compound & space group & theory & ratio of the two largest principal plasma energies (smaller/larger) & flat-surface solar absorptance [%] & daylight transmittance at a film thickness of 200 nm [%] & plasmonic quality factor −ε1/ε2 at 555 nm & reflectivity at 555 nm [%] & polarization contrast in reflectance at 555 nm [points] \\
\hline
In2Sn5Bi2 & C2/m & r2SCAN+rVV10 & 0.88 & 17 & 0.00 & 1.12 & 80 & 7 \\